Simulation summary

Calculations on Rb2MgZn2Se4 (C2/m) with r2SCAN meta-GGA yield a conventional cell volume of 477.9 Å³ and a number of atoms in the cell of 18. With RPBE, we obtain for tausonite (SrTiO3) a cell volume V of 62.65 Å³ and a number of formula units Z of 1.